Simulation summary

* Sc2ZrMoO8 [Cmmm], (100) surface, ending in O over O, from the bulk band edges: r2SCAN meta-GGA surface electron affinity (EA) 5.51 eV